DFT results

[HSE06 + SOC] Cd2GeSiAs4 (space group I-4), electron carriers: maximum S²σ/τ at 300 K for abs(S) ≥ 100 μV/K = 1.0 ×10¹⁰ W/(m K² s), maximum S²σ/τ at 600 K for abs(S) ≥ 100 μV/K = 3.4 ×10¹⁰ W/(m K² s)
[HSE06 + SOC] La2PdS3 (space group C2/c), electron carriers: maximum S²σ/τ at 300 K = 2.8 ×10¹⁰ W/(m K² s), maximum S²σ/τ at 600 K = 7.5 ×10¹⁰ W/(m K² s), maximum S²σ/τ at 900 K = 13 ×10¹⁰ W/(m K² s)
[HSE06 + SOC] Ba2P7Cl (space group P21/m), electron carriers: maximum S²σ/τ at 300 K = 6.7 ×10¹⁰ W/(m K² s), maximum S²σ/τ at 600 K = 18 ×10¹⁰ W/(m K² s), maximum S²σ/τ at 900 K = 28 ×10¹⁰ W/(m K² s)
[HSE06 + SOC] PdSi3P2 (space group P1), holes: maximum S²σ/τ at 300 K = 13 ×10¹⁰ W/(m K² s), maximum S²σ/τ at 600 K = 32 ×10¹⁰ W/(m K² s), maximum S²σ/τ at 900 K = 53 ×10¹⁰ W/(m K² s)
[r²SCAN + SOC] NbRuP (space group Pnma), electron carriers (remark: The undoped crystal's own electrons and holes change the coefficient by 10 μV/K or more up to 10²¹ per cm³ at 300 K, up to 10²¹ at 600 K and up to 10²¹ at 900 K, and the second set's often at heavier doping and lower temperature too. Those values hang on the overlap, and on giving electrons and holes the same relaxation time. r2SCAN can close a real gap. HSE06 gives these bands no gap): maximum S²σ/τ at 300 K = 0.46 ×10¹⁰ W/(m K² s), maximum S²σ/τ at 600 K = 2.1 ×10¹⁰ W/(m K² s), maximum S²σ/τ at 900 K = 2.5 ×10¹⁰ W/(m K² s)
[HSE06 + SOC] LiBa2ReN4 (space group P21/m), p-type transport: maximum S²σ/τ at 300 K = 11 ×10¹⁰ W/(m K² s), maximum S²σ/τ at 600 K = 16 ×10¹⁰ W/(m K² s), maximum S²σ/τ at 900 K = 17 ×10¹⁰ W/(m K² s)
[HSE06 + SOC] Ag2Ga2GeO6 (space group C2/m), p-type transport: maximum S²σ/τ at 300 K = 11 ×10¹⁰ W/(m K² s), maximum S²σ/τ at 600 K = 23 ×10¹⁰ W/(m K² s), maximum S²σ/τ at 900 K = 33 ×10¹⁰ W/(m K² s)
[r²SCAN + SOC] C10H8AgClN2 (space group C2/c), electron carriers (remark: The undoped crystal's own electrons and holes change the coefficient by 10 μV/K or more up to 10¹⁸ per cm³ at 900 K, and the second set's often at heavier doping and lower temperature too. Those values hang on the gap, and on giving electrons and holes the same relaxation time. r2SCAN usually makes a gap too narrow. HSE06 gives these bands a gap of 2.67 eV; The electrons are so heavy that they may hop rather than move in bands, which the calculation assumes): maximum S²σ/τ at 300 K = 5.0 ×10¹⁰ W/(m K² s), maximum S²σ/τ at 600 K = 5.2 ×10¹⁰ W/(m K² s), maximum S²σ/τ at 900 K = 4.5 ×10¹⁰ W/(m K² s)
[HSE06 + SOC] δ-TaON, p-type transport: maximum S²σ/τ at 300 K = 6.8 ×10¹⁰ W/(m K² s), maximum S²σ/τ at 600 K = 21 ×10¹⁰ W/(m K² s), maximum S²σ/τ at 900 K = 46 ×10¹⁰ W/(m K² s)
[r²SCAN + SOC] Na3RhH6 (space group Pnma), p-type transport (remark: The holes are so heavy that they may hop rather than move in bands, which the calculation assumes): maximum S²σ/τ at 300 K = 1.5 ×10¹⁰ W/(m K² s), maximum S²σ/τ at 600 K = 1.1 ×10¹⁰ W/(m K² s), maximum S²σ/τ at 900 K = 1.5 ×10¹⁰ W/(m K² s)
[r²SCAN + SOC] ordered Mg0.25Zn0.75Se (space group P-43m), electron carriers: maximum S²σ/τ at 300 K = 1.5 ×10¹⁰ W/(m K² s), maximum S²σ/τ at 600 K = 4.2 ×10¹⁰ W/(m K² s), maximum S²σ/τ at 900 K = 7.6 ×10¹⁰ W/(m K² s)
[HSE06 + SOC] Rb3Au7 (space group Cmmm), electron carriers: maximum S²σ/τ at 300 K = 0.048 ×10¹⁰ W/(m K² s), maximum S²σ/τ at 600 K = 0.12 ×10¹⁰ W/(m K² s), maximum S²σ/τ at 900 K = 0.052 ×10¹⁰ W/(m K² s)
[r²SCAN + SOC] Sr3Mo2N6 (space group Imm2), electron carriers: maximum S²σ/τ at 300 K = 7.5 ×10¹⁰ W/(m K² s), maximum S²σ/τ at 600 K = 17 ×10¹⁰ W/(m K² s), maximum S²σ/τ at 900 K = 27 ×10¹⁰ W/(m K² s)
[r²SCAN + SOC] MgMoO4·H2O (space group P-1), electrons (remark: The electrons are so heavy that they may hop rather than move in bands, which the calculation assumes): maximum S²σ/τ at 300 K = 7.1 ×10¹⁰ W/(m K² s), maximum S²σ/τ at 600 K = 8.4 ×10¹⁰ W/(m K² s), maximum S²σ/τ at 900 K = 8.4 ×10¹⁰ W/(m K² s)
[HSE06 + SOC] Sr2MgAsP (space group Cmc21), holes: maximum S²σ/τ at 300 K = 4.5 ×10¹⁰ W/(m K² s), maximum S²σ/τ at 600 K = 15 ×10¹⁰ W/(m K² s), maximum S²σ/τ at 900 K = 27 ×10¹⁰ W/(m K² s)
[HSE06 + SOC] Rb2U3O8(TeO3)2 (space group P-1), p-type transport: maximum S²σ/τ at 300 K = 5.4 ×10¹⁰ W/(m K² s), maximum S²σ/τ at 600 K = 6.8 ×10¹⁰ W/(m K² s), maximum S²σ/τ at 900 K = 6.2 ×10¹⁰ W/(m K² s)
[HSE06 + SOC] Ca3GaAs3 (space group Pnma), p-type transport: maximum S²σ/τ at 300 K = 3.8 ×10¹⁰ W/(m K² s), maximum S²σ/τ at 600 K = 10 ×10¹⁰ W/(m K² s), maximum S²σ/τ at 900 K = 16 ×10¹⁰ W/(m K² s)
[r²SCAN + SOC] Cu2CdSnTe4 (space group I-42m), holes (remark: The undoped crystal's own electrons and holes change the coefficient by 10 μV/K or more up to 10¹⁹ per cm³ at 300 K, up to 10²⁰ at 600 K and up to 10²⁰ at 900 K, and the second set's often at heavier doping and lower temperature too. Those values, of which some even have their sign reversed, hang on the gap, and on giving electrons and holes the same relaxation time. r2SCAN usually makes a gap too narrow. HSE06 gives these bands a gap of 0.51 eV): maximum S²σ/τ at 600 K for abs(S) ≥ 100 μV/K = 15 ×10¹⁰ W/(m K² s), maximum S²σ/τ at 900 K for abs(S) ≥ 100 μV/K = 35 ×10¹⁰ W/(m K² s)
[r²SCAN + SOC] SiS (space group Cmc21), electron carriers (remark: The undoped crystal's own electrons and holes change the coefficient by 10 μV/K or more up to 10¹⁹ per cm³ at 600 K and up to 10¹⁹ at 900 K, and the second set's often at heavier doping and lower temperature too. Those values hang on the gap, and on giving electrons and holes the same relaxation time. r2SCAN usually makes a gap too narrow. HSE06 gives these bands a gap of 0.83 eV): maximum S²σ/τ at 300 K = 6.5 ×10¹⁰ W/(m K² s), maximum S²σ/τ at 600 K = 18 ×10¹⁰ W/(m K² s), maximum S²σ/τ at 900 K = 29 ×10¹⁰ W/(m K² s)
[r²SCAN + SOC] AgZn2InTe4 (space group I-42m), electron carriers: maximum S²σ/τ at 300 K = 1.2 ×10¹⁰ W/(m K² s), maximum S²σ/τ at 600 K = 5.8 ×10¹⁰ W/(m K² s), maximum S²σ/τ at 900 K = 17 ×10¹⁰ W/(m K² s)
[HSE06 + SOC] Sr4Hf3ZrO12 (space group P-1), p-type transport: maximum S²σ/τ at 300 K = 30 ×10¹⁰ W/(m K² s), maximum S²σ/τ at 600 K = 44 ×10¹⁰ W/(m K² s)
[r²SCAN + SOC] BiS2 (space group C2/m), p-type transport (remark: The undoped crystal's own electrons and holes change the coefficient by 10 μV/K or more up to 10¹⁸ per cm³ at 900 K, and the second set's often at heavier doping and lower temperature too. Those values hang on the gap, and on giving electrons and holes the same relaxation time. r2SCAN usually makes a gap too narrow. HSE06 gives these bands a gap of 1.47 eV): maximum S²σ/τ at 300 K = 35 ×10¹⁰ W/(m K² s), maximum S²σ/τ at 600 K = 68 ×10¹⁰ W/(m K² s), maximum S²σ/τ at 900 K = 88 ×10¹⁰ W/(m K² s)
[HSE06 + SOC] BiZnO2F (space group P4mm), p-type transport: maximum S²σ/τ at 300 K = 12 ×10¹⁰ W/(m K² s), maximum S²σ/τ at 600 K = 22 ×10¹⁰ W/(m K² s), maximum S²σ/τ at 900 K = 33 ×10¹⁰ W/(m K² s)
[HSE06 + SOC] MoP2O8 (space group P21212), p-type transport (remark: The holes are so heavy that they may hop rather than move in bands, which the calculation assumes): maximum S²σ/τ at 300 K = 1.6 ×10¹⁰ W/(m K² s), maximum S²σ/τ at 600 K = 0.93 ×10¹⁰ W/(m K² s), maximum S²σ/τ at 900 K = 0.74 ×10¹⁰ W/(m K² s)
[r²SCAN + SOC] KYO2 (space group R-3m), p-type transport: maximum S²σ/τ at 300 K = 33 ×10¹⁰ W/(m K² s), maximum S²σ/τ at 600 K = 49 ×10¹⁰ W/(m K² s), maximum S²σ/τ at 900 K = 55 ×10¹⁰ W/(m K² s)
[HSE06 + SOC] BaPd2Se4 (space group P21/m), electron carriers: maximum S²σ/τ at 300 K = 3.9 ×10¹⁰ W/(m K² s), maximum S²σ/τ at 600 K = 10 ×10¹⁰ W/(m K² s), maximum S²σ/τ at 900 K = 17 ×10¹⁰ W/(m K² s)
[r²SCAN + SOC] chalcopyrite BeSiN2, electron carriers: maximum S²σ/τ at 300 K = 7.0 ×10¹⁰ W/(m K² s), maximum S²σ/τ at 600 K = 22 ×10¹⁰ W/(m K² s), maximum S²σ/τ at 900 K = 40 ×10¹⁰ W/(m K² s)
[r²SCAN + SOC] Cu2MoS4 (space group P-42m), electron carriers (remark: The undoped crystal's own electrons and holes change the coefficient by 10 μV/K or more up to 10¹⁸ per cm³ at 900 K, and the second set's often at heavier doping and lower temperature too. Those values hang on the gap, and on giving electrons and holes the same relaxation time. r2SCAN usually makes a gap too narrow. HSE06 gives these bands a gap of 1.82 eV): maximum S²σ/τ at 300 K = 13 ×10¹⁰ W/(m K² s), maximum S²σ/τ at 600 K = 30 ×10¹⁰ W/(m K² s), maximum S²σ/τ at 900 K = 39 ×10¹⁰ W/(m K² s)
[r²SCAN + SOC] defect chalcopyrite CdAl2Se4 (space group I-4), electrons: maximum S²σ/τ at 300 K = 2.0 ×10¹⁰ W/(m K² s), maximum S²σ/τ at 600 K = 5.4 ×10¹⁰ W/(m K² s), maximum S²σ/τ at 900 K = 11 ×10¹⁰ W/(m K² s)
[HSE06 + SOC] Sr2GaGeN (space group P21/m), holes: maximum S²σ/τ at 300 K = 8.6 ×10¹⁰ W/(m K² s), maximum S²σ/τ at 600 K = 25 ×10¹⁰ W/(m K² s), maximum S²σ/τ at 900 K = 40 ×10¹⁰ W/(m K² s)
[HSE06 + SOC] PbTa2V2O11 (space group R-3m), p-type transport: maximum S²σ/τ at 300 K = 12 ×10¹⁰ W/(m K² s), maximum S²σ/τ at 600 K = 22 ×10¹⁰ W/(m K² s), maximum S²σ/τ at 900 K = 29 ×10¹⁰ W/(m K² s)
[r²SCAN + SOC] Ba2HfO4 (space group I4/mmm), p-type transport: maximum S²σ/τ at 300 K = 22 ×10¹⁰ W/(m K² s), maximum S²σ/τ at 600 K = 40 ×10¹⁰ W/(m K² s), maximum S²σ/τ at 900 K = 46 ×10¹⁰ W/(m K² s)